DFT results

La2O2BrI in P4mm, no. 99 | SevenNet-l3i5+D3(BJ) (machine-learned potential) | volume of the unit cell 142.1 Å³ | number of atoms in the cell 6